formula  space group  method  result
beryllium mercury magnesium selenide (BeHgMg2Se4)  R3m  MACE-MPA-0 (machine-learned potential)  volume of the unit cell (hexagonal axes, Z = 3) 610.6 Å³; volume per atom 25.44 Å³
WPt2Cu intermetallic  Cmmm  PET-OMat-S (machine-learned potential)  cell volume V 117.8 Å³; number of atoms in the cell 8
chalcopyrite CuBSe2  -  hybrid DFT (HSE06)  volume of the unit cell 271.7 Å³; number of atoms in the cell 16
dhcp cobalt  -  MEAM (force field)  volume of the conventional unit cell (4 atoms) 44.20 Å³; volume per atom 11.05 Å³
Zr2PdAu3  P4mm  hybrid DFT (HSE06)  unit cell volume 109.3 Å³; number of atoms in the cell 6
scandium palladium platinum silicide (Sc2Pd5PtSi)  Cm  DFT (r2SCAN)  conventional cell volume 296.8 Å³; number of formula units Z 2
barium ruthenium oxide (Ba2Ru2O7)  Fd-3m  DFT (PBEsol)  unit-cell volume 1204 Å³; number of atoms in the cell 88
titanium dioxide (TiO2)  Pnma  DFT (r2SCAN)  unit cell volume 259.9 Å³; number of formula units Z 8
GaAsP2O8  P1  DFT (r2SCAN)  unit cell volume 167.4 Å³; number of atoms in the cell 12; volume per atom 13.95 Å³
Mg2PdAg intermetallic  P4/mmm  DFT (r2SCAN)  volume of the unit cell (Z = 1) 67.56 Å³; volume per atom 16.89 Å³
Hf2ZrSi3O12  P1  SevenNet-0 (machine-learned potential)  unit cell volume (18 atoms) 293.1 Å³
Co4Ta2Si3Ge  Amm2  r2SCAN+rVV10  conventional cell volume 252.8 Å³; number of atoms in the cell 20
cadmium zinc selenide (CdZnSe2)  P3m1  Stillinger-Weber (force field)  cell volume 100.3 Å³; number of formula units Z 1; volume per atom 25.09 Å³
RuGa2 intermetallic  Fddd  RPBE  unit cell volume (24 atoms) 354.2 Å³
barium calcium mercury phosphide (BaCaHgP2)  Cmc2_1  SG4  unit cell volume 507.3 Å³; number of atoms in the cell 20; volume per atom 25.37 Å³
pyrochlore-type scandium disilicate  -  MACE-MPA-0 (machine-learned potential)  unit cell volume 823.3 Å³; number of atoms in the cell 88
copper nickel iodide (CuNi3I8)  C2/m  PBE+D3(BJ)  unit cell volume 669.1 Å³; number of atoms in the cell 24; volume per atom 27.88 Å³
lead cadmium telluride (PbCd4Te5)  I4/m  PET-OMat-S (machine-learned potential)  volume of the conventional unit cell 603.5 Å³; number of atoms in the cell 20; volume per atom 30.17 Å³
strontium calcium niobium oxide (SrCaNb2O6)  Imm2  DFT (r2SCAN)  conventional cell volume (20 atoms) 255.0 Å³; volume per atom 12.75 Å³
NaCuInGaTe4  I-4  r2SCAN+rVV10+SOC  unit cell volume 506.9 Å³; number of atoms in the cell 16
PrLuO3  Pnma  r2SCAN+rVV10  conventional cell volume (Z = 4) 285.8 Å³
Hf2TaCN2  I4mm  DFT (PBEsol)  unit cell volume (Z = 2) 135.9 Å³; volume per atom 11.32 Å³
In2GaN2As  P3m1  hybrid DFT (HSE06)  cell volume 106.1 Å³; number of atoms in the cell 6
SbAlAs2  P3m1  DFT (PBEsol)  volume of the unit cell (4 atoms) 104.3 Å³
LiAlTe2  I-42d  PET-OMat-S (machine-learned potential)  cell volume (Z = 4) 490.5 Å³
Sn4PbTe5  I4  DFT (PBEsol)  unit cell volume 630.9 Å³; number of atoms in the cell 20
barium zinc phosphide (BaZn2P2)  P-3m1  BEEF-vdW  volume of the unit cell 113.7 Å³; number of formula units Z 1
CdZnAsI  R3m  DFT (PBEsol)  volume of the unit cell (hexagonal axes, Z = 3) 363.4 Å³; volume per atom 30.28 Å³
Ba16WGe16Si15  R3  DFT (r2SCAN)  conventional cell volume (hexagonal axes, 144 atoms) 3862 Å³
Cu2AgZn3 intermetallic  Immm  DFT (r2SCAN)  unit cell volume (24 atoms) 324.0 Å³
CsCuBr2Cl  I4/mmm  r2SCAN+rVV10  unit cell volume (20 atoms) 565.4 Å³; volume per atom 28.27 Å³
strontium lead hydride (Sr3PbH2)  Cmcm  DFT (PBEsol)  unit-cell volume (Z = 4) 637.0 Å³